KLaO<sub>2</sub> (P6<sub>3</sub>/mmc) | PBE0 | cell volume (Z = 2) 149.4 Å³
Ge<sub>3</sub>Si (P6<sub>3</sub>mc) | r2SCAN meta-GGA | unit cell volume 177.0 Å³ | number of formula units Z 2 | volume per atom 22.13 Å³
AgAlMg<sub>2</sub>Se<sub>4</sub> (Pmn2<sub>1</sub>) | r2SCAN+rVV10 | unit cell volume 403.7 Å³ | number of formula units Z 2 | volume per atom 25.23 Å³
Zr6RuCd2 (P-62m) | SevenNet-l3i5 (machine-learned potential) | cell volume (9 atoms) 197.3 Å³ | volume per atom 21.92 Å³